Simulation summary

Q: What does WC give for SrNi<sub>2</sub>F<sub>6</sub> (P-31m)?
A: The total magnetic moment per atom is 0.44 μB per atom.

Task: estimate the PET-OMAD-S (machine-learned potential) result for Na<sub>2</sub>AlH<sub>5</sub> (P4/mmm).
Answer: arithmetic mean of the Voigt and Reuss shear moduli 8.50 GPa, Hill Young's modulus E<sub>H</sub> 22.72 GPa, c<sub>11</sub> 47.88 GPa, c<sub>12</sub> 1.08 GPa, c<sub>13</sub> 8.78 GPa and c<sub>33</sub> 87.91 GPa

Q: What does MACE-MPA-0 (machine-learned potential) give for Ni<sub>5</sub>Ge (Cmmm) (with the lattice vectors of Ni<sub>5</sub>Si) (remark: without LO-TO splitting)?
A: The maximum zone-center phonon frequency (no LO-TO splitting) is 283 1/cm.

Q: What does r2SCAN+rVV10 give for Ba<sub>6</sub>TeSe<sub>5</sub> (C2/m)?
A: The stiffness matrix element C<sub>46</sub> is 11.5 GPa.

Q: What does DFT-r2SCAN give for Ca<sub>2</sub>Ga<sub>2</sub>GeO<sub>7</sub> (P2<sub>1</sub>)?
A: The ferroelectric switching barrier (upper bound) is 86.9 meV/atom, the polar double-well depth (upper bound) is 79.6 meV/atom, the upper limit of the intrinsic coercive field is 510 MV/cm and the nonpolar reference energy per atom above the polar state is 79.6 meV/atom.

Q: What does DFT-PBEsol give for AlB<sub>4</sub>N<sub>5</sub> (I-4m2) (uniaxial strain ε = +1% along [110]) (remark: without LO-TO splitting)?
A: The maximum zone-center phonon frequency (no LO-TO splitting) is 1183 1/cm.

Task: estimate the r2SCAN+rVV10 result for Cs<sub>3</sub>NdDy<sub>2</sub>Te<sub>6</sub> (C2/m) (remark: 4f levels left out).
Answer: calculated direct gap E<sub>g</sub>^dir 2.06 eV, calculated band gap including spin-orbit coupling 1.21 eV and calculated smallest direct gap including spin–orbit coupling (SOC) 1.94 eV

Task: estimate the DFT-r2SCAN result for Sc<sub>2</sub>HfZrRh<sub>12</sub> (I4/mmm).
Answer: near-Fermi-level density of states (DOS, window half-width ≈ 0.4 eV) 0.873 states/eV per atom

Q: What does DFT-r2SCAN give for ScInN<sub>2</sub> (Pmmn)?
A: The heat of formation is -1.03 eV atom⁻¹.

Task: estimate the DFT-HSE06 result for C14H16AlNS2 (P-1).
Answer: calculated direct gap E<sub>g</sub>^dir 3.45 eV and calculated band gap including spin-orbit coupling 3.45 eV

Task: estimate the DFT-r2SCAN result for PrY<sub>3</sub>S<sub>6</sub> (P2<sub>1</sub>/m).
Answer: r.m.s. amplitude of vibration of sulfur parallel to the a axis at 298 K 0.087 Å, √⟨u_b²⟩ of S at 298 K 0.088 Å and rms displacement of S along c at 298 K 0.086 Å

Q: What does DFT-HSE06 give for Sn3W4S11 (P-3)?
A: The calculated energy band gap is 1.15 eV.